| Crystal | Symmetry | Method | Result |
|---|---|---|---|
| Ge2SSe | Pmc21 | rVV10 | unit-cell volume 189.6 Å³; number of formula units Z 2 |
| sodium nitrite | C2, no. 5 | PBEsol | unit-cell volume (8 atoms) 107.0 Å³ |